We ran PBE on the scandium indium nitride ScInN2 [No. 166] and found that its volume of the unit cell (hexagonal axes) is 147.4 Å³, its number of formula units Z is 3 and its volume per atom is 12.28 Å³. We ran PBEsol on the Mg-Ni compound Mg2Ni [No. 225] and found that its conventional cell volume (12 atoms) is 224.3 Å³ and its volume per atom is 18.69 Å³.